First-principles data

hexagonal dipalladium silicide in P-62m | PET-OMat-S (machine-learned potential) | unit-cell volume: 129.7 Å³ | number of formula units Z: 3
BaSr2Bi2O6 in I4/mmm | GGA-PBEsol | unit-cell volume (Z = 2): 398.5 Å³